{"compound": "La2Ti2SiO9", "space_group": "#12", "system": "Si-on-Ti antisite, 4g site at (0, 0.24, 0), under growth conditions most favorable to the defect", "method": "r2SCAN with HSE06 band edges", "formation energy in the 0 charge state with the Fermi level at the valence band maximum [eV]": 0.41}
{"compound": "FeSi2", "space_group": "Cmce", "system": "Ge on Si's site, site 16g at 0.13 0.23 0.45, in the growth that favours it most", "method": "r2SCAN with HSE06 band edges", "remark": "further charges may be stable", "formation energy in the 0 charge state with the Fermi level at the valence band maximum [eV]": 0.56}
{"compound": "Pb2Ti3O8", "space_group": "#12", "system": "H in an interstitial position, Δμ at the growth limit of lowest defect ΔHf", "method": "r2SCAN+rVV10 with HSE06 band edges", "formation energy in the +1 charge state with the Fermi level at the valence band maximum [eV]": -0.81, "formation energy in the -1 charge state with the Fermi level at the valence band maximum [eV]": 3.85}
{"compound": "antipolar orthorhombic ZrO2", "system": "H in an interstitial position, Δμ at the growth limit of lowest defect ΔHf", "method": "r2SCAN with HSE06 band edges", "formation energy in the +1 charge state with the Fermi level at the valence band maximum [eV]": -2.02, "formation energy in the -1 charge state with the Fermi level at the valence band maximum [eV]": 6.22}
{"compound": "BaGeTeO6", "space_group": "#188", "system": "Ge-on-Te antisite, Δμ at the growth limit of lowest defect ΔHf", "method": "r2SCAN with HSE06 band edges", "remark": "further charges may be stable", "formation energy in the -1 charge state with the Fermi level at the valence band maximum [eV]": 5.08, "formation energy in the -2 charge state with the Fermi level at the valence band maximum [eV]": 7.97}
{"compound": "kesterite-type Cu2ZnSnSe4", "system": "Li on the Zn site, Δμ at the growth limit of lowest defect ΔHf", "method": "r2SCAN with HSE06 band edges", "formation energy in the 0 charge state with the Fermi level at the valence band maximum [eV]": 0.67, "formation energy in the -1 charge state with the Fermi level at the valence band maximum [eV]": 0.69}
{"compound": "ScAl3C3", "space_group": "#194", "system": "Al-on-Sc antisite, Δμ at the growth limit of lowest defect ΔHf", "method": "r2SCAN with HSE06 band edges", "formation energy in the 0 charge state with the Fermi level at the valence band maximum [eV]": 0.86}
{"compound": "KGaH4", "space_group": "#62", "system": "Sr on the K site, μi fixed by the host's decomposition phases", "method": "r2SCAN with HSE06 band edges", "formation energy in the +1 charge state with the Fermi level at the valence band maximum [eV]": -3.26, "formation energy in the 0 charge state with the Fermi level at the valence band maximum [eV]": 1.98, "formation energy in the -1 charge state with the Fermi level at the valence band maximum [eV]": 6.58, "formation energy in the -2 charge state with the Fermi level at the valence band maximum [eV]": 12.90, "formation energy in the -3 charge state with the Fermi level at the valence band maximum [eV]": 18.50}
{"compound": "BaPd(SO4)2", "space_group": "#12", "system": "Y on the Ba site, Δμ at the growth limit of lowest defect ΔHf", "method": "r2SCAN with HSE06 band edges", "formation energy in the +1 charge state with the Fermi level at the valence band maximum [eV]": -0.24, "formation energy in the 0 charge state with the Fermi level at the valence band maximum [eV]": 1.41}
{"compound": "zinc-blende ZnSe", "space_group": "F-43m", "system": "Zn on Se's site, in the growth that favours it most", "method": "r2SCAN with HSE06 band edges", "formation energy in the +2 charge state with the Fermi level at the valence band maximum [eV]": 0.13, "formation energy in the +1 charge state with the Fermi level at the valence band maximum [eV]": 1.36, "formation energy in the 0 charge state with the Fermi level at the valence band maximum [eV]": 2.89, "formation energy in the -1 charge state with the Fermi level at the valence band maximum [eV]": 5.02, "formation energy in the -2 charge state with the Fermi level at the valence band maximum [eV]": 7.75}
{"compound": "Ca2GeSiN4", "space_group": "#82", "system": "Ge vacancy, μi fixed by the host's decomposition phases", "method": "r2SCAN with HSE06 band edges", "remark": "further charges may be stable", "formation energy in the -2 charge state with the Fermi level at the valence band maximum [eV]": 10.78, "formation energy in the -3 charge state with the Fermi level at the valence band maximum [eV]": 12.67, "formation energy in the -4 charge state with the Fermi level at the valence band maximum [eV]": 15.37}
{"compound": "ordered Hg0.25Cd0.75Te", "space_group": "#215", "system": "Li on the Cd site, Δμ at the growth limit of lowest defect ΔHf", "method": "r2SCAN+rVV10 with HSE06 band edges", "formation energy in the +1 charge state with the Fermi level at the valence band maximum [eV]": 1.07, "formation energy in the 0 charge state with the Fermi level at the valence band maximum [eV]": 0.80, "formation energy in the -1 charge state with the Fermi level at the valence band maximum [eV]": 0.84}
{"compound": "La3CuO2S3", "space_group": "Pnma", "system": "F on O's site, site 4c at 0.43 0.25 0.49, in the growth that favours it most", "method": "r2SCAN with HSE06 band edges", "remark": "further charges may be stable", "formation energy in the +1 charge state with the Fermi level at the valence band maximum [eV]": -0.70, "formation energy in the 0 charge state with the Fermi level at the valence band maximum [eV]": 1.09}
{"compound": "La2O2Se", "space_group": "#164", "system": "Tm on the La site, Δμ at the growth limit of lowest defect ΔHf", "method": "r2SCAN with HSE06 band edges", "formation energy in the +1 charge state with the Fermi level at the valence band maximum [eV]": 0.29, "formation energy in the 0 charge state with the Fermi level at the valence band maximum [eV]": 0.46, "formation energy in the -1 charge state with the Fermi level at the valence band maximum [eV]": 3.54}
{"compound": "HgCdS2", "space_group": "Pna21", "system": "Li on Hg's site, in the growth that favours it most", "method": "r2SCAN+rVV10 with HSE06 band edges", "remark": "further charges may be stable", "formation energy in the +1 charge state with the Fermi level at the valence band maximum [eV]": 0.74, "formation energy in the -1 charge state with the Fermi level at the valence band maximum [eV]": 1.00}
{"compound": "ZnP2S6", "space_group": "C2/c", "system": "Cl on S's site, site 8f at 0.11 0.09 0.59, in the growth that favours it most", "method": "r2SCAN with HSE06 band edges", "formation energy in the +1 charge state with the Fermi level at the valence band maximum [eV]": -0.48, "formation energy in the 0 charge state with the Fermi level at the valence band maximum [eV]": 1.35, "formation energy in the -1 charge state with the Fermi level at the valence band maximum [eV]": 2.68}